With PET-OMAD-S (machine-learned potential), we obtain for a Ge atom occupying an As lattice site (next to 4 Ga) in Ga4BAs5 (I-4) (substituted fraction x = 1/15) a substitutional energy of 0.97 eV.